PbCu2(SeO3)2Br2 (Cmcm)
functional: r²SCAN
energy above the convex hull: 0.0 meV atom⁻¹
E_coh: 3.58 eV per atom
D_calc: 5.35 g/cc
energy of formation including the spin-orbit interaction: -0.829 eV per atom